DFT results

We ran r2SCAN on Ti2P [I4/mmm] and found that its modulus of rigidity is 85.1 GPa, its modulus of elasticity in tension is 217 GPa, its transverse contraction ratio is 0.27, its theoretical density is 4.78 g/cm³, its modulus of hydrostatic compression is 158 GPa and its universal anisotropic index is 0.46. Experiment gives Ti2P (phase not stated) a density of 4.67 g/cm³ (X-ray). When BaNiIn6 [P4/mmm] is calculated with r2SCAN, the modulus of rigidity is 27.3 GPa, the modulus of elasticity in tension is 69.9 GPa, the transverse contraction ratio is 0.28, the theoretical density is 7.16 g/cm³, the modulus of hydrostatic compression is 53.0 GPa and the universal anisotropic index is 0.05. When SrNi<sub>4</sub>P<sub>3</sub> (strontium nickel phosphide) [#123] is calculated with r2SCAN, the modulus of rigidity is 43.0 GPa, the modulus of elasticity in tension is 114 GPa, the transverse contraction ratio is 0.33, the theoretical density is 5.76 g/cm³, the modulus of hydrostatic compression is 108 GPa and the universal anisotropic index is 0.37. We ran r²SCAN+U on ZnFe<sub>2</sub>O<sub>3</sub> (zinc iron oxide) [#22] and found that its modulus of rigidity is 22 GPa and its modulus of elasticity in tension is 62 GPa. When Ti<sub>2</sub>Co<sub>2</sub>RhIrAl<sub>2</sub> [#115] is calculated with r2SCAN, the modulus of rigidity is 104 GPa, the modulus of elasticity in tension is 266 GPa, the transverse contraction ratio is 0.28, the theoretical density is 8.73 g/cm³, the modulus of hydrostatic compression is 199 GPa and the universal anisotropic index is 0.36. When CaFe2AsP [I4mm] is calculated with r2SCAN, the modulus of rigidity is 31.5 GPa, the modulus of elasticity in tension is 80.7 GPa, the transverse contraction ratio is 0.28, the theoretical density is 4.93 g/cm³, the modulus of hydrostatic compression is 57.7 GPa and the universal anisotropic index is 1.3. We ran r2SCAN on Bi<sub>4</sub>CoS<sub>7</sub> (bismuth cobalt sulfide) [#12] and found that its modulus of rigidity is 21.1 GPa, its modulus of elasticity in tension is 53.5 GPa, its transverse contraction ratio is 0.27, its theoretical density is 6.37 g/cm³, its modulus of hydrostatic compression is 37.6 GPa and its universal anisotropic index is 1.1. When Sr<sub>2</sub>Cu<sub>3</sub>AgSb<sub>4</sub> (strontium copper silver antimonide) [#115] is calculated with r2SCAN, the modulus of rigidity is 23.2 GPa, the modulus of elasticity in tension is 62.3 GPa, the transverse contraction ratio is 0.34, the theoretical density is 6.84 g/cm³, the modulus of hydrostatic compression is 64.9 GPa and the universal anisotropic index is 0.14. We ran r²SCAN+rVV10 on C8H16Cl2CuHg2N8 [P-1] and found that its modulus of rigidity is 5.3 GPa, its modulus of elasticity in tension is 14.1 GPa, its transverse contraction ratio is 0.34, its theoretical density is 2.93 g/cm³, its modulus of hydrostatic compression is 12.4 GPa and its universal anisotropic index is 2.0. When Y<sub>2</sub>Rh<sub>2</sub>Sn intermetallic [#15] is calculated with r2SCAN, the modulus of rigidity is 33.5 GPa, the modulus of elasticity in tension is 91.1 GPa, the transverse contraction ratio is 0.36, the theoretical density is 7.83 g/cm³, the modulus of hydrostatic compression is 109 GPa and the universal anisotropic index is 0.46. When Ge<sub>2</sub>Te<sub>3</sub> [#2] is calculated with r2SCAN, the modulus of rigidity is 5 GPa and the modulus of elasticity in tension is 13 GPa. We ran r2SCAN on AgHg<sub>2</sub>AlS<sub>4</sub> (silver mercury aluminum sulfide) [#121] and found that its modulus of rigidity is 17 GPa and its modulus of elasticity in tension is 47 GPa.